Simulation summary

PBEsol gives Cr₂C in Pbcn a conventional cell volume of 114.2 Å³ and a number of formula units Z of 4.
PBEsol gives CrAsSiO in Pmma a unit cell volume of 107.6 Å³, a number of atoms in the cell of 8 and a volume per atom of 13.45 Å³.
LDA gives δ-HfN a volume of the unit cell (Z = 4) of 89.23 Å³.
r2SCAN predicts that Ag₄SeF₂ in Fdd2 has a cell volume of 1002 Å³ and a number of atoms in the cell of 56.
r²SCAN+rVV10 predicts that Ti2MoPb in P4/mmm has a cell volume of 70.60 Å³, a number of atoms in the cell of 4 and a volume per atom of 17.65 Å³.
r2SCAN gives BaSrInNbO₆ in F4̄3m a cell volume V of 560.0 Å³ and a number of atoms in the cell of 40.
PBE predicts that ZrCl₂ in R3m has a volume of the unit cell (hexagonal axes, 9 atoms) of 227.6 Å³.
r2SCAN predicts that LiYBe₂O₄ in I4̄ has a cell volume (16 atoms) of 144.6 Å³.
PET-OMat-S (machine-learned potential) gives Ta₃Al₃C₅ in P6₃/mmc a volume of the unit cell (Z = 2) of 248.3 Å³.
r²SCAN+U+rVV10 gives RbSrCrCl₆ in P3̄1c a unit-cell volume (18 atoms) of 552.4 Å³ and a volume per atom of 30.69 Å³.
r²SCAN+rVV10 gives HgCr(BF₄)₂ in P1̄ a cell volume of 171.4 Å³ and a number of formula units Z of 1.
r2SCAN gives PdNiGe₂ in Pmc2₁ a unit cell volume (Z = 2) of 117.6 Å³ and a volume per atom of 14.70 Å³.
r2SCAN predicts that Ti3TaSn2 in P-3m1 has a cell volume (6 atoms) of 109.0 Å³ and a volume per atom of 18.16 Å³.
r2SCAN gives LuHfPt₂Sn₂ in I4̄2d a cell volume V (Z = 4) of 532.8 Å³ and a volume per atom of 22.20 Å³.
r2SCAN predicts that TaSi in P2/c has a conventional cell volume (Z = 36) of 1102 Å³.
RPBE gives Cd₅S₂Se₂Te in R3m a unit cell volume (hexagonal axes) of 934.2 Å³ and a number of formula units Z of 3.
r²SCAN+U+rVV10 predicts that BaAgCu₂Cl₆ in P1̄ has a unit-cell volume (10 atoms) of 263.9 Å³.
PBEsol gives BaInN in P4/nmm a cell volume V (6 atoms) of 138.4 Å³.
r2SCAN gives SrCuCl₄ in I4/mcm (remark: not the ground state) a unit cell volume (24 atoms) of 599.5 Å³.
EAM (force field) gives Fe₂PdPt₃Ni₂ in Pmmm a unit cell volume (Z = 1) of 102.3 Å³ and a volume per atom of 12.79 Å³.
PBE+D3(BJ) gives α-Li₂O a conventional cell volume (12 atoms) of 96.12 Å³.
HSE06+D3 predicts that Cd₃BeTe₄ in P4̄3m has a volume of the unit cell (8 atoms) of 239.9 Å³ and a volume per atom of 29.99 Å³.
SCAN gives Ti₂Ag in I4/mmm a unit cell volume (6 atoms) of 101.3 Å³.
PBE predicts that Ni in Fm-3m has a conventional cell volume of 43.59 Å³ and a number of atoms in the cell of 4.
vdW-DF-cx gives Cu2ZnSnS4 in I-42m a volume of the conventional unit cell of 321.9 Å³ and a number of formula units Z of 2.
PBE gives α-Ca a unit-cell volume of 169.1 Å³ and a number of atoms in the cell of 4.
SevenNet-0 (machine-learned potential) predicts that ZnSnGeO₅ in C2/c has a unit cell volume of 433.0 Å³, a number of atoms in the cell of 32 and a volume per atom of 13.53 Å³.
PBEsol predicts that Ba₂ScTaO₆ in Pmm2 has a cell volume of 138.2 Å³, a number of atoms in the cell of 10 and a volume per atom of 13.82 Å³.
r2SCAN gives LaPtGe₂Si in I4mm a unit cell volume (Z = 2) of 195.9 Å³.
MACE-MPA-0 (machine-learned potential) predicts that PtNi₆Zn₂ in C2/m has a unit-cell volume of 216.5 Å³ and a number of formula units Z of 2.
r2SCAN gives LaIrSbO in P4/nmm a volume of the unit cell (Z = 2) of 160.8 Å³.
r2SCAN predicts that Cs₂AuSn in I4̄c2 has a unit cell volume (Z = 16) of 2740 Å³.